{"compound": "Ag1 Au1 Ge1 Sr1", "space_group": "Imm2", "method": "r2SCAN", "calculated density [g/cc]": 8.76, "signed distance to the hull of all other phases (positive above) [meV per atom]": 25, "cohesive energy of the solid [eV/atom]": 3.53, "D(EF) [per eV per atom]": 0.27}
{"compound": "Zn2OTe", "space_group": "P21", "method": "r2SCAN+rVV10", "calculated density [g/cc]": 5.59, "signed distance to the hull of all other phases (positive above) [meV per atom]": 80, "cohesive energy of the solid [eV/atom]": 3.20}
{"compound": "Cr3 K1 S5", "space_group": "C2/m", "method": "r2SCAN", "calculated density [g/cc]": 3.42, "signed distance to the hull of all other phases (positive above) [meV per atom]": -2, "cohesive energy of the solid [eV/atom]": 4.08}
{"compound": "amorphous Se₀.₅₃Sb₀.₂Te₀.₁₇As₀.₁", "method": "r2SCAN+rVV10", "remark": "a learned potential made the glass", "mass density (ρ) [g/cc]": 5.11}
{"compound": "La1 O6 Sb1 Zr1", "space_group": "P312", "method": "r2SCAN+rVV10", "calculated density [g/cc]": 5.74, "signed distance to the hull of all other phases (positive above) [meV per atom]": 58, "cohesive energy of the solid [eV/atom]": 6.31}
{"compound": "amorphous Zr₀.₄₄Ta₀.₂₈Mg₀.₁₅Y₀.₁₃O₁.₉₃", "method": "r2SCAN+rVV10", "remark": "a learned potential made the glass", "mass density (ρ) [g/cc]": 6.051, "Young's modulus (Y) [GPa]": 114.701, "cation coordination number (mean)": 6.054, "mean bond length [Å]": 2.098, "energy of formation ΔEf [eV/atom]": -3.416}
{"compound": "Hf1 Ir2 Mg1", "space_group": "Fm3̄m", "method": "r2SCAN", "calculated density [g/cc]": 15.31, "nearest-neighbor distance averaged over all atoms [Å]": 2.745, "lattice parameter along the a axis [Å]": 6.339, "average distance from the Hf site to its 8 nearest neighbors [Å]": 2.745}
{"compound": "B2 Mo1 Ni1 Ta1", "space_group": "Imm2", "method": "r2SCAN", "calculated density [g/cc]": 11.20, "signed distance to the hull of all other phases (positive above) [meV per atom]": -21, "cohesive energy of the solid [eV/atom]": 6.78, "D(EF) [per eV per atom]": 0.39}